[r²SCAN+rVV10 with HSE06 band edges] monolayer ZrSe3 stacked on monolayer In2Se3-tet: CBO (ZrSe3 − In2Se3-tet) = -0.565 eV
[r²SCAN+rVV10] Lu0.4O0.6 glass (remark: a learned potential made the glass): high-frequency dielectric constant ε_∞ = 3.94, total static dielectric constant = 16.0
[r²SCAN] F1 Na5 O16 Si4 Tb4 [I-4]: volume = 12.1 Å³/atom
[GFN1-xTB (tight binding)] Ge1 Si3 [Cmcm], (001)-plane biaxial strain: -2.25% (remark: doubtful: the gap is so narrow that the bands may be crossed or inverted): calculated minimum direct energy gap = 0.123 eV
[r²SCAN] Nd1 P2 Ru2 [I4/mmm]: partial DOS of Nd 5d states at E_F per eV and Nd atom = 0.45, partial DOS of Ru 4d states at E_F per eV and Ru atom = 0.38, partial DOS of P 3p states at E_F per eV and P atom = 0.21
[HSE06] Ca1 N2 Zn2 [P-3m1]: volume = 12.3 Å³/atom
[r²SCAN] F6 Fr2 Tc1 [P-3m1]: Tc-projected spin moment magnitude from a calculation with spin-orbit coupling = 1.73 μB
[r²SCAN+U] SrNi(CO3)2 [R-3]: paramagnetic Curie–Weiss temperature = -2.8 K